Calculated properties

r2SCAN predicts that Cu3Au5 in Cmmm has a V/N of 15.4 A^3/atom.
r2SCAN gives rhombohedral LiTaF6 (lithium hexafluorotantalate) in R-3, rhombohedral a r²SCAN energy gap without spin-orbit interaction of 7.12 eV.
r2SCAN gives Ba2Pd4GaSn in P-3m1 an ε′(633 nm) of -1.7 and an Im(ε) at 633 nm of 7.4.
r2SCAN gives monoclinic IrY2Si2 in C2/m, monoclinic an elastic constant C46 of 1.0 GPa.
r2SCAN predicts that a configurationally random alloy of Co0.254Ir0.746 in Fm-3m, cubic has an alloy formation energy relative to the end members of 38.2 meV per atom, a regular-solution interaction parameter of 0.201 eV per shared site, a total spin moment per atom of 0.56 Bohr magnetons per atom, a volumetric mass density of 19.46 g/cm³ and a V/V_Vegard − 1 of 1.7 %.
HSE06 predicts that Ge2TeSe3 in Cmm2 has a calculated band gap of 0.13 eV.
r2SCAN+rVV10 gives tetragonal PuKTe4 in P4/nbm, tetragonal a mn* parallel to the (001) plane of 3.7 m_0.
r2SCAN+U predicts that orthorhombic K2CuC2O6 in Fdd2, orthorhombic has a calculated band gap of 2.14 eV.
r2SCAN gives cubic Ti2AuS4 in Fd-3m, cubic a calculated Eg (with SOC) of 0.00 eV.
LDA predicts that an orthorhombic Si3C2Ge(100) slab in Pmn21, orthorhombic (7.8-Å-thick slab) has a conduction band minimum below the vacuum level of 4.84 eV.
r2SCAN predicts that tetragonal SnZnNi14 in P4/mmm, tetragonal has a Vzz(Zn) of -0.64 ×10²¹ V/m², a quadrupole asymmetry parameter for zinc of 0.00, an absolute value of the nuclear quadrupole coupling constant of zinc of 1.88 MHz, a highest Zn NQR frequency of 0.563 MHz, a Vzz(Sn) of 2.70 ×10²¹ V/m² and a quadrupole asymmetry parameter for tin of 0.00.
PET-MAD-S 1.6+D3(BJ) (machine-learned potential) gives hexagonal YHAt2 in P63/mmc, hexagonal a V/N of 27.9 A^3/atom.